{"compound": "LiTaWO6", "space_group": "C2/m", "method": "r2SCAN", "volume of the unit cell (36 atoms) [Å³]": 415.8}
{"compound": "CaRh2Sb2", "space_group": "C2/m", "method": "r2SCAN", "unit cell volume [Å³]": 220.4, "number of atoms in the cell": 10}